YSc$_2$Al$_2$N$_5$ [R3m] by DFT (PBEsol) → cell volume (hexagonal axes, 30 atoms) 319.5 Å³
Pb$_4$SSe$_3$ [R-3m] by DFT (PBEsol) → unit cell volume (hexagonal axes, 24 atoms) 665.0 Å³, volume per atom 27.71 Å³
Al$_2$Ga$_2$P$_2$NSb [Pmm2] by DFT (PBEsol) → unit cell volume (8 atoms) 150.5 Å³
Ni$_2$AgPt$_4$ [Imm2] by PET-OMat-S (machine-learned potential) → conventional cell volume 205.3 Å³, number of formula units Z 2
ZnIn2SnSb4 [I-42m] by DFT (PBEsol) → unit cell volume (Z = 2) 525.6 Å³
indium monoantimonide by r2SCAN meta-GGA → unit cell volume (8 atoms) 281.8 Å³
Mg$_5$ZnTe$_3$Se$_3$ [R3] by DFT-LDA → unit-cell volume (hexagonal axes) 1026 Å³, number of atoms in the cell 36
Na$_2$MgSiO$_4$ [Pc] by r2SCAN meta-GGA → conventional cell volume 201.3 Å³, number of formula units Z 2
AgHg$_2$GaSe$_3$S [Cm] by DFT (PBEsol) → cell volume V 410.8 Å³, number of atoms in the cell 16, volume per atom 25.67 Å³
Ag$_2$CuIn [Pmn2$_1$] by PBE+D3 → volume of the unit cell 136.6 Å³, number of formula units Z 2
K$_2$SrSnTe$_4$ [I-42m] by r2SCAN meta-GGA → unit cell volume (16 atoms) 594.7 Å³
BiP$_5$ [P2$_1$] by r2SCAN meta-GGA → volume of the unit cell (12 atoms) 269.9 Å³
TaVN$_2$ [P4/mmm] by DFT (PBE) (remark: not the ground state) → unit cell volume (4 atoms) 39.94 Å³
In$_3$Al$_2$As$_5$ [R3m] by vdW-DF3-opt1 → unit-cell volume (hexagonal axes) 787.3 Å³, number of formula units Z 3
NaYCl$_4$ [P2/c] by r2SCAN+rVV10 → volume of the conventional unit cell 319.7 Å³, number of formula units Z 2
Fe2P-type Mn2P [P-62m] by r2SCAN meta-GGA → unit-cell volume 112.0 Å³, number of atoms in the cell 9
MgNi$_2$SbO$_6$ [R3] by r2SCAN+U → unit cell volume (hexagonal axes, 30 atoms) 309.3 Å³
Sn2SSe [R-3m] by DFT (PBE) → volume of the unit cell (hexagonal axes, 12 atoms) 315.2 Å³
CsLaSe6 [P4/nbm] by r2SCAN meta-GGA → unit cell volume 499.4 Å³, number of atoms in the cell 16, volume per atom 31.21 Å³
MnAl2O4 spinel [Fd-3m] by CHGNet 0.3.0 (machine-learned potential) (remark: not the ground state) → cell volume V (Z = 8) 572.2 Å³
L10 NiCu by MACE-MPA-0 (machine-learned potential) → conventional cell volume 22.93 Å³, number of formula units Z 1
WReS2Se2 [P3m1] by PBE+D3(BJ) → cell volume (Z = 1) 109.9 Å³
MnFe$_3$Ga$_4$ [P4/mmm] by DFT-LDA → unit cell volume 91.40 Å³, number of formula units Z 1
stannous sulfide [P2$_1$2$_1$2$_1$] by SevenNet-0 (machine-learned potential) → conventional cell volume 416.3 Å³, number of atoms in the cell 16
BaPd$_2$Sn$_2$ [P4/nmm] by DFT (PBEsol) → volume of the unit cell (Z = 2) 237.5 Å³
Sb$_2$STe$_2$ [R3m] by PBE+D3(BJ) → volume of the unit cell (hexagonal axes, Z = 3) 426.6 Å³
AlGe$_2$Si$_2$As [P3m1] by r2SCAN meta-GGA → unit cell volume 131.5 Å³, number of formula units Z 1
Ba2NiPdO5 [P21/c] by r2SCAN+U → volume of the conventional unit cell (36 atoms) 554.0 Å³, volume per atom 15.39 Å³
Ta4W3Al [Pmmm] by r2SCAN meta-GGA → unit cell volume 134.4 Å³, number of atoms in the cell 8, volume per atom 16.80 Å³
Ca2P [R-3m] by PBE+D3(BJ) → unit cell volume (hexagonal axes, Z = 3) 294.0 Å³
Chevrel-phase SrMo$_6$S$_8$ by DFT (PBE) → unit cell volume (hexagonal axes, 45 atoms) 867.6 Å³
TiWInC [P6$_3$mc] by DFT (PBEsol) → volume of the conventional unit cell 114.6 Å³, number of formula units Z 2